Q: What does r2SCAN meta-GGA give for Zr2Co2Zn [Immm]?
A: The resistivity–mean free path product along the worst axis is 27.9 ×10⁻¹⁶ Ω m².

Task: estimate the r2SCAN meta-GGA result for hexagonal ordered Sr₀.₅Ca₀.₅GaSn [P6₃/mmc, hexagonal].
Answer: resistivity–mean free path product along the worst axis 65.4 ×10⁻¹⁶ Ω m²

Q: What does r²SCAN+U give for tetragonal CrV₂O₆ [P4₂/mnm, tetragonal]?
A: The resistivity–mean free path product along the worst axis is 321 ×10⁻¹⁶ Ω m² and the charge-current spin polarization Pj is 100 %.

Q: What does r2SCAN meta-GGA give for orthorhombic VCrB [Cmcm, orthorhombic]?
A: The resistivity–mean free path product along the worst axis is 60.6 ×10⁻¹⁶ Ω m².